Simulation summary

Task: estimate the rev-vdW-DF2 result for orthorhombic tantalum(V) nitride.
Answer: theoretical minimum direct band gap 1.46 eV

Task: estimate the HSE06 result for clinopyroxene manganese metagermanate.
Answer: theoretical minimum direct band gap 2.91 eV, density 4.86 g/cm³ and decomposition energy (negative if stable) -16 meV atom⁻¹
Experiment gives MnGeO3 (orthopyroxene, Pbca) a density of 4.777 g/cm³ (calculated from lattice constants, X-ray diffraction).

Q: What does HSE06 give for Zr(AsO4)F [C2/m, no. 12]?
A: The theoretical minimum direct band gap is 6.53 eV and the theoretical band gap with SOC is 6.50 eV.

Task: estimate the r²SCAN result for NaCeOsH6 [F-43m, no. 216].
Answer: theoretical minimum direct band gap 0.86 eV and theoretical band gap with SOC 0.75 eV

Task: estimate the B3LYP result for Cu3TaSe4 [P-43m].
Answer: theoretical minimum direct band gap 3.43 eV, theoretical band gap with SOC 2.89 eV, density 5.59 g/cm³ and decomposition energy (negative if stable) -148 meV atom⁻¹
Experimentally, it has a band gap of 2.35 eV (sulvanite).

Q: What does r2SCAN+rVV10 give for NaNpCl6 [C2/m, no. 12]?
A: The theoretical minimum direct band gap is 0.97 eV and the theoretical band gap with SOC is 0.79 eV.

Task: estimate the r²SCAN result for CsRbCu2F8 [I-4, no. 82].
Answer: theoretical minimum direct band gap 1.83 eV

Task: estimate the r2SCAN+rVV10 result for NaSrSb [P-62m].
Answer: theoretical minimum direct band gap 1.41 eV and theoretical band gap with SOC 1.28 eV

Task: estimate the HSE06 result for CsReO2Cl4 [P21/c].
Answer: theoretical minimum direct band gap 2.66 eV, theoretical band gap with SOC 2.56 eV and theoretical SOC-corrected minimum direct gap 2.56 eV

Q: What does r²SCAN give for Li2ThN2 [P-3, no. 147] (treated as non-magnetic)?
A: The theoretical minimum direct band gap is 2.76 eV.

Task: estimate the HSE06 result for Sc2GeO5 [C2/c, no. 15].
Answer: theoretical minimum direct band gap 6.11 eV and theoretical band gap with SOC 6.11 eV

Task: estimate the HSE06 result for LiSr2AgO4 [P4/mmm, no. 123].
Answer: theoretical minimum direct band gap 2.32 eV and theoretical band gap with SOC 2.22 eV

Task: estimate the r2SCAN+U result for Cu3Mg3(AsO4)4 [P2_1/c, no. 14].
Answer: theoretical minimum direct band gap 2.14 eV

Q: What does HSE06 give for Ba4H4ICl3 [P4mm, no. 99]?
A: The theoretical minimum direct band gap is 4.14 eV, the theoretical band gap with SOC is 4.10 eV and the theoretical SOC-corrected minimum direct gap is 4.10 eV.

Task: estimate the HSE06 result for CuNiF4 [P2_1/c, no. 14].
Answer: theoretical minimum direct band gap 4.49 eV

Task: estimate the HSE06 result for davidlloydite (Zn3(AsO4)2·4H2O).
Answer: theoretical minimum direct band gap 5.24 eV and theoretical band gap with SOC 5.19 eV